DFT results

Calculations on a HfC contact on InAs(110) with r²SCAN yield a specific interface energy γ_i of 0.58 J/m2.

With r²SCAN, we obtain for a La5Si3 contact on Si(111), with Li segregated at the interface a specific interface energy γ_i of -0.04 J/m2.

With r²SCAN, we obtain for HfW2 on H-terminated diamond(001) a specific interface energy γ_i of 3.02 J/m2.

With r²SCAN, we obtain for a HfMo2 contact on 3C-SiC(110) a specific interface energy γ_i of 1.84 J/m2.

Calculations on a WSi2 contact on Si(001), with Er segregated at the interface with r²SCAN yield a specific interface energy γ_i of 1.42 J/m2.

Calculations on IrSi on AlGaN2(000-1) with r²SCAN yield a specific interface energy γ_i of 1.73 J/m2.

With r²SCAN, we obtain for an YZn12 contact on H-terminated diamond(111) a specific interface energy γ_i of -0.03 J/m2.

With r²SCAN, we obtain for an YRh contact on O-terminated diamond(001) a specific interface energy γ_i of -6.23 J/m2.

Calculations on NbN on diamond(001) with r²SCAN yield a specific interface energy γ_i of 3.87 J/m2.

With r²SCAN, we obtain for a Zr5Si3 contact on SiGe(110) a specific interface energy γ_i of 0.810 J/m2.

With r²SCAN, we obtain for LaB6 on In2AsP(001) a specific interface energy γ_i of 0.46 J/m2.

Calculations on an YS contact on GaN(0001) with r²SCAN yield a specific interface energy γ_i of 0.75 J/m2.

With r²SCAN, we obtain for a Zr contact on CdS(0001) a specific interface energy γ_i of -1.98 J/m2.

Calculations on a Ho contact on ZnSe(001) with r²SCAN yield a specific interface energy γ_i of -2.89 J/m2.

With r²SCAN, we obtain for a TiSb2 contact on GaN(10-10) a specific interface energy γ_i of 0.76 J/m2.

Calculations on a Be contact on InAlAs2(001) with r²SCAN yield a specific interface energy γ_i of 1.52 J/m2.